triclinic Ag3F14Hf2 [P-1, no. 2] was studied in DFT-r2SCAN, where its formation energy from the elements equals -2.7 eV atom⁻¹.